First-principles data

SrCuGe (space group I41md); DFT-r2SCAN; cell volume (Z = 4) 274.9 Å³; volume per atom 22.90 Å³